Simulation summary

HfNb3CN2 [Imm2, #44] by hybrid DFT (HSE06) -> density of electronic states g(E) within roughly 0.2 eV on either side of the Fermi level 0.369 states/eV per atom
Nb4Ag [I4/m, #87] by r2SCAN+SOC -> density of electronic states g(E) within roughly 0.2 eV on either side of the Fermi level 0.837 states/eV per atom